Simulation summary

Y2TeSeS (C2/m, no. 12) by r²SCAN+rVV10 → calculated energy band gap 2.05 eV
BaBi2F8 (C2/m, no. 12), (100) facet, top layer 2 F, then F by DFT-r2SCAN → out-of-plane displacement of outer fluorine atoms (positive away from the slab centre) -0.13 Å
KTiCl3 (P1) by DFT-HSE06 → calculated direct band gap 2.41 eV
NaLiSeO4 (F-43m, no. 216) by DFT-r2SCAN → calculated minimum direct band gap 4.152 eV
ordered Mg0.75Cd1.25HfO4 (C2, no. 5) by r²SCAN+rVV10 → E_f -2.70 eV/atom
AlB2-type CaSi2 by DFT-r2SCAN → crystal density 2.62 g/cc, cohesion energy 4.14 eV/atom, density of states at the Fermi energy 0.508 per eV per atom [observed: CaSi2 (R-3m): density 2.5 g/cm³ (298 K)]
Ni2Pd9Cu (P4/mmm, no. 123) by DFT-r2SCAN → magnetization 0.32 T, degree of spin polarisation at the Fermi energy -42 %
amorphous nickel-boron (70 at.% Ni and 30 at.% B) by DFT-r2SCAN (remark: a learned potential made the glass) → volumetric mass density 8.06 g/cc
CaRh3Si2 (P6/mmm) by DFT-HSE06 → incompressibility 167 GPa
CsFe2Cl6 (C2, no. 5) by r²SCAN+U+rVV10 → effective mass of holes in the c direction 6.6 m₀
PrTeI (Pmmn, no. 59) by r²SCAN+rVV10 (remark: 4f levels left out) → calculated direct band gap 0.68 eV, calculated energy gap including spin-orbit interaction 0.55 eV, calculated spin-orbit-corrected direct band-gap energy 0.55 eV
ordered Sc0.125Ga0.875N (Cm, no. 8), vacant Sc site (Va_Sc), in the growth that favours it most by r²SCAN with HSE06 band edges → formation energy (charge +3, Fermi level at VBM) 2.89 eV, formation energy (charge +2, Fermi level at VBM) 4.05 eV, formation energy (charge 0, Fermi level at VBM) 5.94 eV, formation energy (charge -1, Fermi level at VBM) 7.79 eV, formation energy (charge -2, Fermi level at VBM) 10.01 eV, formation energy (charge -3, Fermi level at VBM) 12.66 eV
Mg4Pt3AuGa2 (C2, no. 5), +1% biaxial strain in the (001) plane by HSE12s → average DOS within approximately ±0.2 eV of the Fermi level 0.269 states/eV per atom, total energy per atom referenced to zero strain 1.730 meV atom⁻¹, average in-plane stress (tensile positive) 1.640 GPa
non-crystalline Si0.76Sr0.14Al0.05B0.05Ox by r²SCAN+rVV10 (remark: a learned potential made the glass) → constant-volume specific heat (harmonic approximation, 500 K) 0.864 kJ/(kg K), constant-volume specific heat (harmonic approximation, 600 K) 0.918 kJ/(kg K)
Ba3ZnNb2O9 (P-3m1), neutral Nb vacancy, Nb-rich by DFT-r2SCAN → defect formation energy 13.70 eV
CrCoGe (P63/mmc, no. 194) by DFT-r2SCAN → incompressibility 165 GPa